Within r2SCAN+rVV10, ZnMnO3 (space group R-3) is found to have an electrons' distance to the next band at their edge of 0.52 eV, a holes' least distance to the next band, among the states near their edge of 0.24 eV, a hole mass in the lightest direction of 2.37 mₑ, a hole mass in the heaviest direction of 2.79 mₑ, a distance from the holes' edge to the other spin's of 0.62 eV and a holes' distance to the next band at their edge of 0.53 eV.